Calculated properties

Compound  Space group  Theory  Average second-order on-site IFC of Ca atoms [N/m]  Average second-order on-site IFC of Zn atoms [N/m]  Average second-order on-site IFC of N atoms [N/m]
CaZn2N2  P-3m1  r2SCAN meta-GGA  134  143  163